DFT results

Calculations on skutterudite Co2Ge3S3 with r²SCAN yield a compression modulus of 119 GPa.
Calculations on Sb2O2BrCl (P4mm) with r2SCAN + SOC yield a valence-band spin splitting Δv of 45 meV, a conduction-band spin splitting of 0.00 meV and a conduction-band spin-splitting coefficient α of 0.07 eV Å.
With r²SCAN, we obtain for Sc2Zr3Fe2 (C2/m, #12) an elastic constant C44 of 43.5 GPa, an elastic constant C55 of 35.1 GPa, an elastic constant C66 of 46.0 GPa, an elastic constant C15 of -6.5 GPa, an elastic constant C25 of 0.9 GPa and an elastic constant C35 of 0.0 GPa.
With r2SCAN+U, we obtain for SrWF6 (R-3, #148) a ΔE_hull of 0.0 meV/atom and a crystallographic density Dx of 4.56 g cm⁻³.
Calculations on CrIr2Zn (P4/mmm, #123) with r²SCAN yield a lattice parameter a of 2.737 angstrom and a unit-cell edge length c of 7.090 angstrom.
Calculations on molybdenum at the aluminum position in a-AlN (average over sites, Fermi level at the valence band maximum, μ_Mo from bcc Mo and μ_Al from fcc Al) with r²SCAN (remark: the same calculation in HSE06 failed its lab check in oxides; a learned potential made the glass) yield a formation energy in charge state +3 of 1.89 eV, a formation energy in charge state +2 of 1.74 eV, a formation energy in charge state +1 of 2.38 eV, a formation energy in charge state 0 of 3.95 eV and a formation energy in charge state -1 of 6.17 eV.
With r²SCAN, we obtain for Mg2Pd5Zn (Pbam, #55) a ratio of absorption cross-section to particle volume for a small sphere suspended in water at wavelengths of 400 to 700 nm of 19 μm²/μm³ and a ratio of absorption cross-section to particle volume for a small sphere suspended in water at wavelengths of 700 to 1350 nm of 4.6 μm²/μm³.
With r²SCAN, we obtain for Mn4AlC2As (P-6m2, #187) (moments aligned ferromagnetically) an E_f of -0.14 eV atom⁻¹.
Calculations on MgCrN2 (Pna21) with r²SCAN yield a Cr 3d electron count per atom (filled states) of 4.3, a centre of gravity of the occupied Cr 3d states with respect to the Fermi energy of -3.65 eV, a N 2p electron count per atom (filled states) of 4.4 and a centre of gravity of the occupied N 2p states with respect to the Fermi energy of -4.22 eV.
With r²SCAN, we obtain for CrIrO6 (R-3, #148) a modulus of elasticity in shear of 89 GPa and a modulus of elasticity in tension of 196 GPa.
Calculations on NaAgBaFeV2O8 (P3m1, #156) (-1% (0001) biaxial strain) with HSE yield a lattice parameter a of 5.472 angstrom, a unit-cell edge length c of 7.007 angstrom, a crystallographic density Dx of 5.063 g cm⁻³, an average nearest-neighbor distance of 1.885 angstrom and an ε⊥ (normal to the (0001) plane) of 0.779 %.
Calculations on CaAgCuF6 (P-31c, #163) with r²SCAN yield a compression modulus of 57 GPa.